Q: What does r2SCAN+rVV10 with HSE06 band edges give for a fluorine atom occupying a sulfur lattice site (F(S)) in PdGeSeS₂ [C2/m, monoclinic] (site 4i at 0.13 0 0.96)?
A: The ZPL position for hole capture by a center of charge 0 is 1.15 eV, the lattice reorganization energy λ (h⁺ capture, initial q = 0) is 0.58 eV, the average phonon energy for hole capture in charge state 0 is 21 meV, the lower bound on the Huang–Rhys factor S for hole capture in charge state 0 is 28.0, the crossing-point barrier for nonradiative multiphonon hole capture by the center in charge state 0 is 0.14 eV and the PL band maximum ħω_max for radiative capture of a VBM hole in charge state 0 is 0.57 eV.

Task: estimate the DFT (r2SCAN) result for intermetallic NbZn₂Ga [P4/mmm, tetragonal].
Answer: incompressibility 140 GPa